r²SCAN run on CaGaGe (C2/m) finished: Ga quadrupolar coupling constant CQ (absolute value) = 15.9 MHz, highest nuclear quadrupole resonance frequency of gallium = 8.60 MHz, main component Vzz of the EFG tensor at Ge = 4.63 ×10²¹ V/m², Ge-site field-gradient asymmetry parameter = 0.47, Ge quadrupolar coupling constant CQ (absolute value) = 21.9 MHz, highest nuclear quadrupole resonance frequency of germanium = 3.59 MHz
r2SCAN+rVV10 shifted to the HSE06 gap run on K₃La₃PaS₈ (R-3m) finished: refractive index at 589 nm (E ⊥ c) = 2.21, refractive index along the c axis at 589 nm = 2.00
r²SCAN run on osarsite (OsAsS), V_S[0] defect finished: change in net spin moment caused by a single vacancy = 0.00 Bohr magnetons
r²SCAN run on Pt₃In (I4/mmm) (remark: metallic, and in good metals electrons carry most of the heat) finished: K/G = 4.06, longitudinal wave velocity = 4.00 km/s, transverse sound velocity = 1.72 km/s, mean sound speed = 1.95 km/s, Debye temperature TD = 229 K, minimum lattice thermal conductivity = 0.65 W/m-K; vs experiment: Pt3In (Cu3Au type, Pm-3m): Debye temperature 272 K (calorimetric, extrapolated to 0 K)
PET-OMat-S (machine-learned potential) run on Si₂GeSn (P3m1), -3% biaxial strain in the (10-10) plane finished: elastic strain energy = 19.07 meV atom⁻¹, mean in-plane normal stress in the tension-positive convention = -4.172 GPa
r²SCAN run on Co₂Al₂Si (P-3m1) finished: bulk modulus B0 = 175 GPa
r²SCAN run on Rb2Sn3O7 (Pnma) finished: modulus of rigidity = 46 GPa, modulus of elasticity in tension = 118 GPa
HSE run on MnTaSe₃ (P2₁/m), at 1 GPa finished: net spin moment = 0.00 μ_B/atom
r2SCAN + SOC run on Fe2AuO (Ima2) finished: spin contribution to the magnetization = 1.51 T
r2SCAN + SOC run on Sr₃SeS₂ (P-3m1), hole carriers finished: thermopower at 600 K for a doping level of 1e+18 cm⁻³ = 612 uV/K, thermopower at 600 K for a doping level of 1e+19 cm⁻³ = 416 uV/K, thermopower at 600 K for a doping level of 1e+20 cm⁻³ = 231 uV/K, thermopower at 600 K for a doping level of 1e+21 cm⁻³ = 92 uV/K
r²SCAN run on CsCdVO₄ (P2₁) finished: O 2p electron count per atom (filled states) = 5.0, occupied O 2p band centre relative to the VBM = -1.77 eV
r2SCAN+rVV10 with HSE06 band edges run on NbAs₂(20-1) (C2/m)/InSe(0001) (P6₃/mmc) contact (remark: this method failed a lab check: a barrier's change between two metals on one substrate) finished: n-type SBH = 0.218 eV, p-type SBH = 0.904 eV